When Al₂ScN₃ (P3m1, no. 156) is calculated with PBEsol on HSE06 bands+SOC, the in-plane (ab) hole mobility at 300 K is 10.37 cm²/Vs, the mobility of holes in the c direction at 300 K is 21.46 cm²/Vs, the 300 K mobility of holes in the loading direction is 21.46 cm²/Vs and the mean hole mobility transverse to the applied stress at 300 K is 10.37 cm²/Vs.

In the lab, ZnS (cubic, F-43m) shows a hole mobility of 0.001 m²/(V s) (298 K). In the lab, ZnS (β, zincblende, F-43m) shows a hole mobility of 10 cm²/(V s). When wurtzite ZnS is calculated with PBEsol on HSE06 bands+SOC, the in-plane (ab) hole mobility at 300 K is 46.00 cm²/Vs, the mobility of holes in the c direction at 300 K is 30.84 cm²/Vs, the hole mobility at 300 K averaged over directions in the strained plane is 46.00 cm²/Vs and the μ_h (300 K, perpendicular to the strained plane) is 30.84 cm²/Vs.

We ran PBEsol on HSE06 bands+SOC on Cd₂SSe (P4̄m2, no. 115) and found that its in-plane (ab) hole mobility at 300 K is 46.55 cm²/Vs, its mobility of holes in the c direction at 300 K is 35.62 cm²/Vs, its hole mobility at 300 K averaged over directions in the strained plane is 46.55 cm²/Vs and its μ_h (300 K, perpendicular to the strained plane) is 35.62 cm²/Vs.